First-principles data

Ti4IrPd (P4/mmm, #123) by DFT-r2SCAN -> Ti 3d electron count per atom (filled states) 2.9, centre of gravity of the occupied Ti 3d states with respect to the Fermi energy -1.70 eV, Ir 5d electron count per atom (filled states) 8.0, centre of gravity of the occupied Ir 5d states with respect to the Fermi energy -3.75 eV, Pd 4d electron count per atom (filled states) 9.2, centre of gravity of the occupied Pd 4d states with respect to the Fermi energy -4.12 eV
Li3RuCl8 (C222, #21) by DFT-r2SCAN -> E_form -1.31 eV/atom
Ti3Nb2Pt (Cmmm, #65) by DFT-r2SCAN -> unscreened plasma frequency 4.02 eV, root-mean-square Fermi velocity 3.13 ×10⁵ m/s, ρλ 10.4 ×10⁻¹⁶ Ω m², min. plasma freq. 3.83 eV, maximum plasma frequency 4.14 eV, resistivity scaling figure of merit ρλ for the best axis 9.58 ×10⁻¹⁶ Ω m²
ordered Cd0.75Zn0.25S (P-43m, #215), Pr_{Cd} by DFT-HSE06 (remark: 4f levels left out) -> (+1/0) level relative to the valence band maximum 2.30 eV, (+1/0) level's depth below the conduction band minimum 0.03 eV
ordered InTe0.5Se0.5 (P-6m2, #187) by r2SCAN+rVV10 -> C11 62.9 GPa, C12 21.3 GPa, C13 11.8 GPa, C33 30.2 GPa, C44 9.8 GPa
La2Ti2O5Se2 (C2/m), electrons by HSE06+SOC -> maximum PF/τ at 300 K 5.0 ×10¹⁰ W/(m K² s), maximum PF/τ at 900 K 25 ×10¹⁰ W/(m K² s)
Sc4IrBi (P21/m) by DFT-r2SCAN -> unscreened plasma frequency 1.86 eV, root-mean-square Fermi velocity 2.00 ×10⁵ m/s, ρλ 30.7 ×10⁻¹⁶ Ω m², min. plasma freq. 1.38 eV, maximum plasma frequency 2.08 eV, resistivity scaling figure of merit ρλ for the best axis 24.0 ×10⁻¹⁶ Ω m²
CoPt6In (P4/mmm, #123) by DFT-r2SCAN (remark: not the ground state) -> total magnetic moment per atom 0.42 Bohr magnetons per atom
PbZrO3 (Pnma, #62) by DFT-r2SCAN -> E_form -2.70 eV/atom
ordered Ga2Si0.5Ge1.5O7 (R-3m, #166) by MACE-MPA-0 (machine-learned potential) -> E_form -1.84 eV/atom
CaYCuSe3 (Cmcm, #63) by DFT-r2SCAN -> electron band mass 0.76 mₑ
Np2O2Br5 (C2/m) by r2SCAN+U -> avg. Bader charge (Np) 2.44 e, avg. Bader charge (O) -1.05 e, avg. Bader charge (Br) -0.56 e
Mg3Co2Ru (P-3m1, #164) by DFT-PBEsol -> shear modulus G 38 GPa, Young's modulus 102 GPa
3R-CuGaO2 by DFT-r2SCAN -> linear strain along a (%) per 1% increase in volume 0.43, axial strain ε_c (%) at a volume strain of 1% 0.15
Sc2TcRu (Fm-3m, #225) by DFT-r2SCAN -> E_form -0.27 eV/atom
FeAl (Pm-3m, #221), NSP calculation by DFT-r2SCAN -> ρ 5.99 g cm⁻³, cohesive energy 4.20 eV/atom, density of states at the Fermi energy 1.362 per eV per atom; vs lab value: FeAl (Pm-3m): density = 5.56 g/cm³
Fe3AlSi2 (P4/mmm, #123) by DFT-r2SCAN (remark: without LO-TO splitting) -> highest-frequency Γ mode without LO–TO splitting 447 cm^-1
LiMn2SnO6 (P1, #1) by DFT-HSE06 -> magnitude of the largest Mn magnetic moment within atomic spheres 3.32 μB
Ba3Pd4Si4 (Immm, #71) by DFT-r2SCAN -> shortest Si–Si distance 2.34 Å, first-neighbor distance r(Pd–Si) 2.47 Å, first-neighbor distance r(Ba–Pd) 3.34 Å, first-neighbor distance r(Ba–Si) 3.36 Å
amorphous Al0.89La0.11O0.7N0.53 by r2SCAN+rVV10 (remark: a learned potential made the glass; this method failed its lab check; its conductivities tend to be low) -> Allen-Feldman thermal conductivity at 600 K 1.47 W/m·K
Ca3Ru (R-3c, #167) by DFT-r2SCAN -> ρ 2.61 g cm⁻³, energy relative to the most stable decomposition products 78 meV per atom, cohesive energy 3.06 eV/atom, density of states at the Fermi energy 0.66 per eV per atom
amorphous Ge38Se33Ga29 by r2SCAN+rVV10 (remark: a learned potential made the glass) -> electronic dielectric constant ε_el 13.9, static relative permittivity 19.5
Pt(SO4)2 (C2/m), at 600 K by r2SCAN+rVV10 -> phonon frequency below which 90% of the heat is carried 326 cm^-1
SrAs2Se3S (P1, #1) by DFT-PBEsol (remark: doubtful) -> hole effective mass (harmonic mean over directions) 0.854 mₑ